Simulation summary

| Compound | Symmetry | Functional | Result |
|---|---|---|---|
| Sc2Zn3Si | Fmmm | r2SCAN | volume of the unit cell (Z = 8) 803.8 Å³ |
| Ga3P2As | Imm2 | PET-OMAD-S+D3(BJ) (machine-learned potential) | volume of the unit cell (12 atoms) 243.7 Å³; volume per atom 20.31 Å³ |